DFT results

[DFT (r2SCAN)] Zr5MnSb3 (space group P6_3/mcm), NSP calculation: cell volume per atom = 20.8 Å3/atom
[DFT (r2SCAN)] La3Ag2Si4 (space group C2/m): shear elastic modulus = 50.8 GPa, tensile modulus = 127 GPa, Poisson's ratio (μ) = 0.25, ρ = 5.97 g/cc, hydrostatic bulk modulus = 83.3 GPa, elastic anisotropy index Aᵁ = 0.20
[r2SCAN + spin-orbit coupling] Li2PtH2 (space group Immm), p-type transport (remark: The undoped crystal's own electrons and holes change the coefficient by 10 μV/K or more up to 10²¹ per cm³ at 300 K, up to 10²¹ at 600 K and up to 10²¹ at 900 K, and the second set's often at heavier doping and lower temperature too. Those values hang on the overlap, and on giving electrons and holes the same relaxation time. r2SCAN can close a real gap. HSE06 gives these bands no gap): Seebeck coefficient at 300 K and a carrier concentration of 1e+18 cm⁻³ = 6 μV K⁻¹, Seebeck coefficient at 300 K and a carrier concentration of 1e+19 cm⁻³ = 6 μV K⁻¹, Seebeck coefficient at 300 K and a carrier concentration of 1e+20 cm⁻³ = 5 μV K⁻¹, Seebeck coefficient at 300 K and a carrier concentration of 1e+21 cm⁻³ = 2 μV K⁻¹
[DFT (r2SCAN)] K2CaNb2O7 (space group I4/mmm): ab-plane hole mass = 2.5 mₑ
[hybrid DFT (HSE06)] GaAs, nitrogen-tin pair (NAs–SnGa): (0/+) donor level above the valence band = 1.03 eV, (0/+) donor level below the conduction band = 0.32 eV, (−/0) acceptor level above the valence band = 1.13 eV, (−/0) acceptor level below the conduction band = 0.22 eV
[DFT (r2SCAN)] L12 Pt3Ag (space group Pm-3m), (110) surface, ending in half a plane of Pt over PtAg: surface energy σ = 1.62 J m-2
[r2SCAN+rVV10] Hf4Bi3Te (space group P-6m2): shear elastic modulus = 35 GPa, tensile modulus = 94 GPa
[DFT (r2SCAN)] HfFeSi (space group Pnma), neutral hafnium monovacancy (VHf), Hf-rich conditions: unrelaxed formation energy E_f = 4.29 eV, change in total magnetic moment = 2.1 μB